When C19H16ClNO (P-1) is calculated with r2SCAN+rVV10 shifted to the HSE06 gap, the static refractive index n(0) is 1.92, the ε_inf is 3.70, the n(589 nm) is 2.07, the birefringence Δn at long wavelengths is 0.482, the Δn at 589 nm is 0.716 and the energy at which direct absorption first reaches 1 per micrometre is 2.83 eV. When Li3PaV2Te6 (C2/m) is calculated with r2SCAN+rVV10 shifted to the HSE06 gap, the static refractive index n(0) is 2.93, the ε_inf is 8.57, the n(589 nm) is 3.64, the birefringence Δn at long wavelengths is 0.285, the Δn at 589 nm is 0.684 and the energy at which direct absorption first reaches 1 per micrometre is 2.05 eV. We ran r2SCAN+U+rVV10 shifted to the HSE06 gap on (NH4)2CrF6 (P-3m1) and found that its static refractive index n(0) is 1.56, its ε_inf is 2.45, its n(589 nm) is 1.58, its birefringence Δn at long wavelengths is 0.004, its Δn at 589 nm is 0.004 and its Vd is 39. We ran r2SCAN+U shifted to the HSE06 gap on CaLaFeSnO6 (Pc) and found that its static refractive index n(0) is 2.06, its ε_inf is 4.25, its n(589 nm) is 2.12, its birefringence Δn at long wavelengths is 0.019, its Δn at 589 nm is 0.020 and its Vd is 25. When Sr3(BO3)As (P63/mmc) is calculated with r2SCAN shifted to the HSE06 gap, the static refractive index n(0) is 2.17, the ε_inf is 4.70, the n(589 nm) is 2.34, the birefringence Δn at long wavelengths is 0.069, the Δn at 589 nm is 0.124 and the Vd is 7.6. We ran r2SCAN shifted to the HSE06 gap on Y2CS (R3m) and found that its static refractive index n(0) is 3.23, its ε_inf is 10.4, its n(589 nm) is 3.22, its birefringence Δn at long wavelengths is 0.094, its Δn at 589 nm is 0.487 and its energy at which direct absorption first reaches 1 per micrometre is 1.07 eV. When TlErS2 (R-3m) is calculated with r2SCAN+rVV10 shifted to the HSE06 gap, the static refractive index n(0) is 2.60, the ε_inf is 6.75, the n(589 nm) is 2.78, the birefringence Δn at long wavelengths is 0.093, the Δn at 589 nm is 0.117 and the energy at which direct absorption first reaches 1 per micrometre is 3.27 eV. When KCaTmBr6 (P-31c) is calculated with r2SCAN+rVV10 shifted to the HSE06 gap, the static refractive index n(0) is 1.74, the ε_inf is 3.02, the n(589 nm) is 1.77, the birefringence Δn at long wavelengths is 0.011, the Δn at 589 nm is 0.012 and the Vd is 34. When LiRaGaF6 (P312) is calculated with r2SCAN shifted to the HSE06 gap, the static refractive index n(0) is 1.45, the ε_inf is 2.11, the n(589 nm) is 1.46, the birefringence Δn at long wavelengths is 0.009, the Δn at 589 nm is 0.010 and the Vd is 100. When FeNpO4 (P21/c) is calculated with r2SCAN+U shifted to the HSE06 gap, the static refractive index n(0) is 2.53, the ε_inf is 6.41, the n(589 nm) is 2.63, the birefringence Δn at long wavelengths is 0.286, the Δn at 589 nm is 0.139 and the energy at which direct absorption first reaches 1 per micrometre is 1.38 eV. We ran r2SCAN shifted to the HSE06 gap on Ba2EuBiO6 (P-1) and found that its static refractive index n(0) is 1.95, its ε_inf is 3.82, its n(589 nm) is 1.99, its birefringence Δn at long wavelengths is 0.013, its Δn at 589 nm is 0.021 and its Vd is 32. We ran r2SCAN shifted to the HSE06 gap on BiGaO3 (Pcca) and found that its static refractive index n(0) is 2.14, its ε_inf is 4.59, its n(589 nm) is 2.21, its birefringence Δn at long wavelengths is 0.085, its Δn at 589 nm is 0.099 and its Vd is 22. We ran r2SCAN+rVV10 shifted to the HSE06 gap on C8H9N3O (P-1) and found that its static refractive index n(0) is 1.83, its ε_inf is 3.36, its n(589 nm) is 1.94, its birefringence Δn at long wavelengths is 0.599, its Δn at 589 nm is 0.808 and its energy at which direct absorption first reaches 1 per micrometre is 3.05 eV. We ran r2SCAN+rVV10 shifted to the HSE06 gap on RbCl4F (C2/c) and found that its static refractive index n(0) is 1.80, its ε_inf is 3.22, its n(589 nm) is 1.85, its birefringence Δn at long wavelengths is 0.460, its Δn at 589 nm is 0.531 and its Vd is 19. We ran r2SCAN+rVV10 shifted to the HSE06 gap on KTl2USe4 (P2/m) and found that its static refractive index n(0) is 2.83, its ε_inf is 8.01, its n(589 nm) is 3.19, its birefringence Δn at long wavelengths is 0.528, its Δn at 589 nm is 0.548 and its energy at which direct absorption first reaches 1 per micrometre is 1.23 eV. When NaPuW2O8 (I-4) is calculated with r2SCAN shifted to the HSE06 gap, the static refractive index n(0) is 1.99, the ε_inf is 3.97, the n(589 nm) is 2.04, the birefringence Δn at long wavelengths is 0.044, the Δn at 589 nm is 0.048 and the Vd is 29. We ran r2SCAN+rVV10 shifted to the HSE06 gap on C30H22Cl4CuN8O4 (P-1) and found that its static refractive index n(0) is 1.90, its ε_inf is 3.61, its n(589 nm) is 2.01, its birefringence Δn at long wavelengths is 0.584, its Δn at 589 nm is 0.746 and its energy at which direct absorption first reaches 1 per micrometre is 3.04 eV. We ran r2SCAN+rVV10 shifted to the HSE06 gap on C22H40N10O8 (P-1) and found that its static refractive index n(0) is 1.68, its ε_inf is 2.84, its n(589 nm) is 1.72, its birefringence Δn at long wavelengths is 0.215, its Δn at 589 nm is 0.244 and its Vd is 27. We ran r2SCAN shifted to the HSE06 gap on Li2RhF6 (P42/mnm) and found that its static refractive index n(0) is 1.70, its ε_inf is 2.90, its n(589 nm) is 1.81, its birefringence Δn at long wavelengths is 0.050, its Δn at 589 nm is 0.098 and its energy at which direct absorption first reaches 1 per micrometre is 2.24 eV. We ran r2SCAN shifted to the HSE06 gap on Na2DyIO6 (P21/c) and found that its static refractive index n(0) is 1.79, its ε_inf is 3.22, its n(589 nm) is 1.82, its birefringence Δn at long wavelengths is 0.002, its Δn at 589 nm is 0.003 and its Vd is 44. We ran r2SCAN+rVV10 shifted to the HSE06 gap on K2SnI2Cl2 (C2/m) and found that its static refractive index n(0) is 2.01, its ε_inf is 4.03, its n(589 nm) is 2.13, its birefringence Δn at long wavelengths is 0.214, its Δn at 589 nm is 0.307 and its Vd is 9.9. When KEuCr2O8 (C2/m) is calculated with r2SCAN shifted to the HSE06 gap, the static refractive index n(0) is 1.84, the ε_inf is 3.37, the n(589 nm) is 1.89, the birefringence Δn at long wavelengths is 0.030, the Δn at 589 nm is 0.022 and the Vd is 21. We ran r2SCAN+U shifted to the HSE06 gap on Ba2CoNbO6 (I4/mmm) and found that its static refractive index n(0) is 2.30, its ε_inf is 5.30, its n(589 nm) is 2.46, its birefringence Δn at long wavelengths is 0.167, its Δn at 589 nm is 0.298 and its energy at which direct absorption first reaches 1 per micrometre is 2.66 eV. We ran r2SCAN+rVV10 shifted to the HSE06 gap on C11H10AuCl4N (P-1) and found that its static refractive index n(0) is 1.97, its ε_inf is 3.87, its n(589 nm) is 2.08, its birefringence Δn at long wavelengths is 0.566, its Δn at 589 nm is 0.701 and its energy at which direct absorption first reaches 1 per micrometre is 2.62 eV. We ran r2SCAN+rVV10 shifted to the HSE06 gap on C9H7NS (P212121) and found that its static refractive index n(0) is 1.91, its ε_inf is 3.64, its n(589 nm) is 2.00, its birefringence Δn at long wavelengths is 0.035, its Δn at 589 nm is 0.084 and its Vd is 12. We ran r2SCAN shifted to the HSE06 gap with spin–orbit coupling on Li4RaBi2 (R-3m) and found that its static refractive index n(0) is 3.31, its ε_inf is 10.9, its n(589 nm) is 3.60, its birefringence Δn at long wavelengths is 0.253, its Δn at 589 nm is 0.293 and its energy at which direct absorption first reaches 1 per micrometre is 0.70 eV. When LiCuUS4 (Imm2) is calculated with r2SCAN shifted to the HSE06 gap, the static refractive index n(0) is 2.95, the ε_inf is 8.71, the n(589 nm) is 3.07, the birefringence Δn at long wavelengths is 0.444, the Δn at 589 nm is 0.469 and the energy at which direct absorption first reaches 1 per micrometre is 1.49 eV. We ran r2SCAN+rVV10 shifted to the HSE06 gap on Rb3LaU2Te6 (C2/m) and found that its static refractive index n(0) is 2.51, its ε_inf is 6.31, its n(589 nm) is 2.40, its birefringence Δn at long wavelengths is 0.354, its Δn at 589 nm is 0.158 and its energy at which direct absorption first reaches 1 per micrometre is 1.44 eV. We ran r2SCAN shifted to the HSE06 gap on Li3Pb2US6 (C2/m) and found that its static refractive index n(0) is 2.60, its ε_inf is 6.75, its n(589 nm) is 2.84, its birefringence Δn at long wavelengths is 0.198, its Δn at 589 nm is 0.266 and its energy at which direct absorption first reaches 1 per micrometre is 2.44 eV. We ran r2SCAN+rVV10 shifted to the HSE06 gap on CuAs2Cl (R3m) and found that its static refractive index n(0) is 3.42, its ε_inf is 11.7, its n(589 nm) is 4.29, its birefringence Δn at long wavelengths is 0.669, its Δn at 589 nm is 1.081 and its energy at which direct absorption first reaches 1 per micrometre is 1.77 eV. We ran r2SCAN shifted to the HSE06 gap on RbCuF5 (P4/mmm) and found that its static refractive index n(0) is 2.08, its ε_inf is 4.33, its n(589 nm) is 2.70, its birefringence Δn at long wavelengths is 0.889, its Δn at 589 nm is 2.049 and its energy at which direct absorption first reaches 1 per micrometre is 2.56 eV. When Pr5Si2O8(SeO3)3F (P-1) is calculated with r2SCAN shifted to the HSE06 gap, the static refractive index n(0) is 1.86, the ε_inf is 3.47, the n(589 nm) is 1.89, the birefringence Δn at long wavelengths is 0.031, the Δn at 589 nm is 0.033 and the Vd is 45.